DFT results

| Formula | Symmetry | Theory | Result |
|---|---|---|---|
| BaSnOTe | Pnma | r2SCAN+rVV10 and r2SCAN | electron Fröhlich parameter αe 1.17; polaron binding energy E_pol (electron) 25 meV; electron polaron effective mass 0.32 m_e; hole Fröhlich parameter αh 1.91; Eb (hole polaron) 42 meV; hole effective mass including the polaron correction 0.83 m_e |
| Al4GeO8 | C2/m | r2SCAN | electron Fröhlich parameter αe 1.68; polaron binding energy E_pol (electron) 163 meV; electron polaron effective mass 0.60 m_e; hole Fröhlich parameter αh 6.09; mean LO phonon frequency ωLO 95 meV |
| Na2PbP2O7 | P-1 | r2SCAN | electron Fröhlich parameter αe 5.76; hole Fröhlich parameter αh 10.7; mean LO phonon frequency ωLO 43 meV |
| Sr3Al2N4 | C2/c | r2SCAN | electron Fröhlich parameter αe 2.26; polaron binding energy E_pol (electron) 131 meV; electron polaron effective mass 1.7 m_e; hole Fröhlich parameter αh 2.63; Eb (hole polaron) 153 meV |